Calculations on rhombohedral Sb₂Se₃ with PBEsol+D3(BJ) yield a conventional cell volume (hexagonal axes, 15 atoms) of 371.1 Å³ and a volume per atom of 24.74 Å³.
Calculations on LaZnSi (P6₃/mmc) with SevenNet-l3i5 (machine-learned potential) yield a conventional cell volume of 136.0 Å³, a number of atoms in the cell of 6 and a volume per atom of 22.66 Å³.
With AM05, we obtain for SrCaPdGa (Amm2) a conventional cell volume of 216.1 Å³ and a number of formula units Z of 2.
Calculations on ZnO (P3m1) with GGA-PBEsol yield a conventional cell volume (16 atoms) of 188.3 Å³.
Calculations on GaAl6Sb7 (I-4m2) with DFT-LDA yield a conventional cell volume (28 atoms) of 802.9 Å³ and a volume per atom of 28.67 Å³.
With GGA-PBE, we obtain for VWN₂ (Imm2) a conventional cell volume (8 atoms) of 76.04 Å³.
Calculations on Sr₃LaCr₂Mo₂O₁₂ (Pm) with r²SCAN yield a conventional cell volume of 240.8 Å³, a number of formula units Z of 1 and a volume per atom of 12.04 Å³.
Calculations on Co₂SbAs₃ (P1̄) with GGA-PBE yield a conventional cell volume of 202.0 Å³ and a number of atoms in the cell of 12.
Calculations on zinc blende BP (F4̄3m) with GFN1-xTB (tight binding) yield a conventional cell volume of 95.74 Å³ and a number of formula units Z of 4.
Calculations on GaCu₃ (Pm3̄m) with r²SCAN yield a conventional cell volume (4 atoms) of 48.56 Å³.
Calculations on PdSe₂Br₆ (P1̄) with r2SCAN+rVV10 yield a conventional cell volume of 271.6 Å³ and a number of formula units Z of 1.
With r2SCAN+rVV10, we obtain for TlInS₂-II (R3̄m) a conventional cell volume (hexagonal axes) of 285.6 Å³ and a number of formula units Z of 3.